Simulation summary

| Compound | Symmetry | Method | Result |
|---|---|---|---|
| Ca2MgIn | P4/mmm | r²SCAN | shear modulus 23.8 GPa; Young's modulus 57.5 GPa; Poisson ratio 0.21; density 3.13 g/cm³; hydrostatic bulk modulus 32.7 GPa; universal anisotropy index 2.1 |
| TiNb4Mo3 | P4mm | r²SCAN | shear modulus 36 GPa; Young's modulus 100 GPa |
| H7 Li1 Mg2 Ru1 | P63/mmc | r²SCAN+rVV10 | shear modulus 42 GPa; Young's modulus 102 GPa |
| Co(SO4)2 | C2/m | r²SCAN+U+rVV10 | shear modulus 12.2 GPa; Young's modulus 31.1 GPa; Poisson ratio 0.28; density 3.12 g/cm³; hydrostatic bulk modulus 16.2 GPa; universal anisotropy index 12 |
| N2 Sr2 Zn1 | I4/mmm | r²SCAN | shear modulus 37.9 GPa; Young's modulus 96.9 GPa; Poisson ratio 0.28; density 4.70 g/cm³; hydrostatic bulk modulus 71.5 GPa; universal anisotropy index 0.97 |
| Ag2 Ir1 La4 Pt1 | P2/m | r²SCAN | shear modulus 20.3 GPa; Young's modulus 54.0 GPa; Poisson ratio 0.33; density 8.25 g/cm³; hydrostatic bulk modulus 52.1 GPa; universal anisotropy index 1.2 |
| Cd1 Hg1 Mg2 Te4 | R3m | r²SCAN+rVV10 | shear modulus 13 GPa; Young's modulus 36 GPa |
| Li6 N14 Ta7 | R-3 | r²SCAN | shear modulus 88 GPa; Young's modulus 218 GPa |
| Ni3 Rh4 | Cm | r²SCAN | shear modulus 114 GPa; Young's modulus 294 GPa; Poisson ratio 0.29; density 11.1 g/cm³; hydrostatic bulk modulus 231 GPa; universal anisotropy index 0.62 |
| pucherite (BVO) | - | r²SCAN | shear modulus 37 GPa; Young's modulus 97 GPa |
| Hf1 N4 O4 Sc7 | Cmmm | r²SCAN | shear modulus 147 GPa; Young's modulus 356 GPa |
| Bi1 Cu2 O4 | I41/a | r²SCAN | shear modulus 48.4 GPa; Young's modulus 132 GPa; Poisson ratio 0.36; density 8.19 g/cm³; hydrostatic bulk modulus 153 GPa; universal anisotropy index 1.3 |
| Au1 Ir2 Sn4 | R-3m | r²SCAN | shear modulus 38.9 GPa; Young's modulus 105 GPa; Poisson ratio 0.36; density 11.8 g/cm³; hydrostatic bulk modulus 121 GPa; universal anisotropy index 0.51 |
| Ga2 Pd1 Pt2 Y1 | P-3m1 | r²SCAN | shear modulus 49.6 GPa; Young's modulus 133 GPa; Poisson ratio 0.34; density 11.5 g/cm³; hydrostatic bulk modulus 127 GPa; universal anisotropy index 0.87 |
| Nd4SbTe3 | Cmmm | r²SCAN+rVV10 | shear modulus 29 GPa; Young's modulus 76 GPa |
| C1 In2 Y6 | Fm-3m | r²SCAN | shear modulus 43.9 GPa; Young's modulus 106 GPa; Poisson ratio 0.21; density 5.45 g/cm³; hydrostatic bulk modulus 60.3 GPa; universal anisotropy index 0.14 |
| Nb1 Sn2 Ti3 | Cmmm | r²SCAN | shear modulus 54.4 GPa; Young's modulus 142 GPa; Poisson ratio 0.31; density 7.14 g/cm³; hydrostatic bulk modulus 124 GPa; universal anisotropy index 0.92 |
| Ag2 Ga2 Sr1 | I4/mmm | r²SCAN | shear modulus 20.2 GPa; Young's modulus 54.6 GPa; Poisson ratio 0.35; density 6.72 g/cm³; hydrostatic bulk modulus 62.0 GPa; universal anisotropy index 1.5 |
| spinel Cu2GeO4 | - | r²SCAN+U | shear modulus 61 GPa; Young's modulus 157 GPa |
| double perovskite LiSr2ReO6 | Fm-3m | r²SCAN | shear modulus 60.3 GPa; Young's modulus 152 GPa; Poisson ratio 0.26; density 6.38 g/cm³; hydrostatic bulk modulus 105 GPa; universal anisotropy index 0.35 |
| Nb6 Se8 Tl1 | P-3 | r²SCAN | shear modulus 53 GPa; Young's modulus 131 GPa |
| B2 Ba1 Cu1 O5 | C2 | r²SCAN+U+rVV10 | shear modulus 27 GPa; Young's modulus 71 GPa |
| Hf1 Ir1 Sn1 | P-62m | r²SCAN | shear modulus 72 GPa; Young's modulus 190 GPa |
| Mn2 O9 Sc1 Sr3 | P-3m1 | r²SCAN+U | shear modulus 105 GPa; Young's modulus 260 GPa; Poisson ratio 0.24; density 5.26 g/cm³; hydrostatic bulk modulus 167 GPa; universal anisotropy index 0.05 |
| As3 Bi2 La6 Te1 | C2/m | r²SCAN+rVV10 | shear modulus 37.3 GPa; Young's modulus 93.6 GPa; Poisson ratio 0.26; density 6.88 g/cm³; hydrostatic bulk modulus 63.8 GPa; universal anisotropy index 1.3 |
| O4 Sn1 V1 | Cmmm | r²SCAN+U | shear modulus 117 GPa; Young's modulus 301 GPa; Poisson ratio 0.29; density 5.91 g/cm³; hydrostatic bulk modulus 232 GPa; universal anisotropy index 1.3 |
| Bi2NiF8 | C2/m | r²SCAN+U+rVV10 | shear modulus 23.8 GPa; Young's modulus 63.2 GPa; Poisson ratio 0.33; density 7.54 g/cm³; hydrostatic bulk modulus 37.2 GPa; universal anisotropy index 9.3 |
| Co1 Fe2 Pd3 | Cmmm | r²SCAN | shear modulus 67.4 GPa; Young's modulus 180 GPa; Poisson ratio 0.33; density 10 g/cm³; hydrostatic bulk modulus 179 GPa; universal anisotropy index 1.6 |
| Cu1 La2 O12 Se4 | P21/c | r²SCAN | shear modulus 22.1 GPa; Young's modulus 58.0 GPa; Poisson ratio 0.31; density 4.71 g/cm³; hydrostatic bulk modulus 46.0 GPa; universal anisotropy index 2.0 |
| Al3 C3 Nb4 Zr2 | C2/c | r²SCAN | shear modulus 108 GPa; Young's modulus 266 GPa; Poisson ratio 0.23; density 6.07 g/cm³; hydrostatic bulk modulus 166 GPa; universal anisotropy index 0.01 |
| Ir1 Mg3 Zn2 | P2/m | r²SCAN | shear modulus 43.7 GPa; Young's modulus 112 GPa; Poisson ratio 0.28; density 6.81 g/cm³; hydrostatic bulk modulus 82.4 GPa; universal anisotropy index 2.9 |
| Cs2 Fr2 Se1 | R-3m | r²SCAN | shear modulus 2 GPa; Young's modulus 5 GPa |